Computed values

Ac1 F6 H2 Na1 (C2/c) by DFT (r2SCAN) → formation energy -3.06 eV/atom
Al1 Ga1 In2 S4 (I-4) by r²SCAN+rVV10 → formation energy -0.73 eV/atom
Ba1 Bi2 In3 (C2/m) by r²SCAN+rVV10 → formation energy -0.36 eV/atom
Ba3 Cd1 O6 Pt1 (R-3c) by DFT (r2SCAN) → formation energy -2.15 eV/atom
Al3 Cu1 Ir1 Ni1 Zr3 (P-6) by DFT (r2SCAN) → formation energy -0.74 eV/atom
C17H12ClNO (P-1) by r²SCAN+rVV10 → formation energy -0.08 eV/atom
Hf1 Mo1 (Imma) by DFT (r2SCAN) → formation energy -0.08 eV/atom
Cr1 Cu1 Hf1 S4 (Cm) by DFT (r2SCAN) → formation energy -1.20 eV/atom
GexMg1−xSe (x = 0.75) (Immm), randomly mixed alloy by r²SCAN+rVV10 (remark: The cell didn't keep the structure that is given, since the atoms of one kind of site moved 0.13 Å together, so its values are those of a distorted form; The semilocal gap was 0.16 eV narrower at other k-points than at the end members' valleys, so the gap is too wide by about that) → formation energy -0.48 eV/atom
Ga3Al2P3As2 (R3m) by DFT (LDA) (remark: doubtful: it includes the strain energy of another functional's geometry) → formation energy -0.44 eV/atom
Ni1 P1 W1 (P-62m) by DFT (r2SCAN) → formation energy -0.35 eV/atom
Gd5 Ru2 (C2/c) by DFT (r2SCAN) → formation energy -0.27 eV/atom
B2 O10 Pb4 S1 (P21/c) by revPBE → formation energy -1.54 eV/atom
Mo1 Ta1 V2 (P4/mmm) by DFT (r2SCAN) → formation energy -0.06 eV/atom
IrPtNi2Si2 (P4mm) by SevenNet-l3i5 (machine-learned potential) → formation energy -0.63 eV/atom
Hf1 N6 Zr4 (Cmcm) by DFT (r2SCAN) → formation energy -1.84 eV/atom
Br1 I5 Li1 Na2 Y1 (P1) by DFT (r2SCAN) → formation energy -1.73 eV/atom
Al1 Pd3 (Pm-3m) by hybrid DFT (HSE06) (remark: doubtful: it includes the strain energy of another functional's geometry) → formation energy -0.75 eV/atom
Fe1 Ga1 Mg1 (C2/c) by DFT (r2SCAN) → formation energy -0.14 eV/atom
Ir1 Ru1 (P-3m1) by r²SCAN+rVV10 (remark: doubtful: it includes the strain energy of another functional's geometry) → formation energy -0.02 eV/atom
Co2 Sb2 Ti1 V1 (P-4m2) by r²SCAN+rVV10 → formation energy -0.43 eV/atom
B1 Cu2 Ga1 S4 (I-4) by r²SCANh → formation energy -0.61 eV/atom
B3 Mn8 Si2 (Pmmn) by DFT (r2SCAN) → formation energy -0.32 eV/atom
Be1 Cd4 O5 (P21) by DFT (r2SCAN) → formation energy -1.47 eV/atom